Computed values

[PBE+U] KLiFeO2 (space group Cccm, orthorhombic): magnetic moment per formula unit = 0.00 μB
[LDA] Sb2MnFeO6 (space group R3, rhombohedral) (remark: not the ground state): total magnetic moment per formula unit = 7.13 μB